Rb2CoMnSe4 in Fddd by r2SCAN+rVV10 => spin polarisation at Fermi level -100 %